Simulation summary

Mn4Ir2Co4NiPdGa4 (I-42m) was studied in DFT-r2SCAN, where its unit cell volume equals 407.4 Å³, its number of formula units Z equals 2 and its volume per atom equals 12.73 Å³.
Sn3GeSi8 (Cm, No. 8) was studied in PET-OMAD-S (machine-learned potential), where its unit cell volume equals 561.9 Å³ and its number of formula units Z equals 2.
Within DFT-r2SCAN, GaIn2P2As (Imm2, No. 44) is found to have a unit cell volume (Z = 2) of 295.8 Å³ and a volume per atom of 24.65 Å³.
Within DFT-PBEsol, CaBaSe2 (P63/mmc, No. 194) is found to have a unit cell volume of 237.2 Å³ and a number of formula units Z of 2.
Within DFT-PBEsol, MgCu2Si2 (I4/mmm) is found to have a unit cell volume (10 atoms) of 147.6 Å³.
SnNbS2Se2 (P-1, No. 2) was studied in rVV10, where its unit cell volume (6 atoms) equals 144.7 Å³.
Within AM05, AuMnTiHf (P4mm, No. 99) is found to have a unit cell volume of 63.26 Å³, a number of formula units Z of 1 and a volume per atom of 15.81 Å³.
Within r2SCAN+rVV10, C17H15N3 (P-1, No. 2) is found to have a unit cell volume of 618.8 Å³ and a number of formula units Z of 2.
ordered W0.75Mo0.25S2 (Imm2, No. 44) was studied in PBE+D3(BJ), where its unit cell volume (24 atoms) equals 417.1 Å³ and its volume per atom equals 17.38 Å³.
ZnAg2Sc4Mg (R-3m, No. 166) was studied in DFT-PBEsol, where its unit cell volume (hexagonal axes) equals 472.7 Å³, its number of atoms in the cell equals 24 and its volume per atom equals 19.69 Å³.
ordered Hf0.2Zr0.8S2 (R-3m, No. 166) was studied in DFT-PBEsol, where its unit cell volume (hexagonal axes) equals 827.6 Å³, its number of atoms in the cell equals 45 and its volume per atom equals 18.39 Å³.
ZnGa5ZrN7 (P21) was studied in DFT-r2SCAN, where its unit cell volume (28 atoms) equals 335.7 Å³.
GaCu3 (P63/mmc, No. 194) was studied in DFT-r2SCAN, where its unit cell volume equals 97.12 Å³ and its number of atoms in the cell equals 8.
Within DFT-r2SCAN, ZrMnS3 (P21/m, No. 11) is found to have a unit cell volume of 188.7 Å³ and a number of atoms in the cell of 10.
BaGe2NbN5 (P21/c, No. 14) was studied in DFT-r2SCAN, where its unit cell volume (Z = 4) equals 542.2 Å³ and its volume per atom equals 15.06 Å³.
Ir2Si3 (P63/mmc) was studied in DFT-r2SCAN, where its unit cell volume equals 152.0 Å³ and its number of formula units Z equals 2.